Compound; Space group; Method; Result
Mg8IrIn2; Immm; r2SCAN meta-GGA; "unit-cell volume (Z = 2) 462.4 Å³; volume per atom 21.02 Å³"
BeLa₃PS₄; P-43m; DFT (PBEsol); unit-cell volume (9 atoms) 224.1 Å³
LiSrLuN₂; P3m1; r2SCAN meta-GGA; unit-cell volume (5 atoms) 76.35 Å³
CsCl-type CsH; Pm-3m; r2SCAN meta-GGA; "unit-cell volume (2 atoms) 55.50 Å³; volume per atom 27.75 Å³"
Mg₈Ga; I4/mmm; r2SCAN meta-GGA; unit-cell volume (Z = 2) 387.9 Å³
Cu2InGaS4; I-42m; HSE06 hybrid DFT; "unit-cell volume 324.7 Å³; number of formula units Z 2; volume per atom 20.29 Å³"
Sr₂Pt₂Au; C2/c; r2SCAN meta-GGA; unit-cell volume (20 atoms) 474.2 Å³
CdZn₆Se₃Te₄; R3m; r2SCAN meta-GGA; "unit-cell volume (hexagonal axes) 1128 Å³; number of formula units Z 3"